First-principles data

Formula & Symmetry & Method & Bulk modulus B$_{0}$ [GPa] & observed \\
\hline
CoMn2Se4 & C2/m & DFT-r2SCAN & 73 & - \\
ZnIr$_{4}$Sc$_{3}$ & R$\bar{3}$m & DFT-r2SCAN & 187 & - \\
PdPtCoRu & Pmmm & PET-OMat-S (machine-learned potential) & 204 & - \\
Ru$_{2}$Nb$_{5}$Ta & I4/mmm & DFT-r2SCAN & 219 & - \\
Cu$_{2}$Mg$_{3}$Sr & P6/mmm & DFT-r2SCAN & 46 & - \\
InAu$_{2}$Ge & Pmmn & DFT-r2SCAN & 93 & - \\
ZnAu$_{5}$Ag & P4/mmm & DFT-r2SCAN & 124 & - \\
Co$_{3}$ThSi$_{2}$ & P6/mmm & DFT-r2SCAN & 170 & - \\
MgZnIn & F-43m & DFT-r2SCAN & 54 & - \\
helvine (Mn$_{4}$Be$_{3}$Si$_{3}$O$_{12}$S) & - & r2SCAN+U & 121 & bulk modulus = 111 GPa (helvite, single crystal, single-crystal compression) \\
GdFeB4 & Pbam & DFT-r2SCAN & 192 & - \\
AuWTi$_{2}$ & P4/mmm & DFT-r2SCAN & 177 & - \\
Cd$_{6}$TeSe$_{5}$ & Cm & PET-OMat-S (machine-learned potential) & 42 & - \\
ZrScFePd & I4/mmm & DFT-PBEsol & 144 & - \\
DyCsS$_{2}$ & P6$_{3}$/mmc & r2SCAN+rVV10 & 48 & - \\
BaCa3S4 & P4/mmm & SevenNet-l3i5 (machine-learned potential) & 49 & - \\
PtNi$_{2}$Si & Fmmm & DFT-r2SCAN & 229 & - \\
Zn$_{3}$Ni$_{4}$Ge & I4/mmm & DFT-r2SCAN & 171 & - \\
SnGaPt$_{6}$ & P4/mmm & DFT-r2SCAN & 230 & - \\
1T-SnSe2 & P-3m1 & r2SCAN+rVV10 & 33 & - \\
Bi$_{2}$WY$_{6}$ & P$\bar{6}$2m & r2SCAN+rVV10 & 61 & - \\
HgRb$_{2}$GeTe$_{4}$ & I$\bar{4}$2m & r2SCAN+rVV10 & 21 & - \\
PtCo$_{2}$V & P4/mmm & DFT-PBEsol & 261 & - \\
Ni3In2Se2 & R-3m & DFT-r2SCAN & 80 & - \\
AgPtO2 & P2/m & DFT-r2SCAN & 141 & - \\
MnSi2B2O8 & P-3c1 & r2SCAN+U & 147 & - \\
AlGd$_{3}$O$_{6}$ & Cmc2$_{1}$ & r2SCAN+rVV10 & 152 & - \\
Pt$_{2}$Ca$_{3}$Sr$_{2}$ & C2/m & PET-OMat-S (machine-learned potential) & 27 & - \\
Zn$_{2}$CuCa & Cmcm & DFT-r2SCAN & 48 & - \\
PdCo$_{3}$ & P6$_{3}$/mmc & DFT-r2SCAN & 204 & - \\
AlPd$_{6}$Mo & P4/mmm & DFT-PBEsol & 212 & - \\
AuIr$_{4}$La$_{8}$ & R$\bar{3}$m & DFT-r2SCAN & 34 & - \\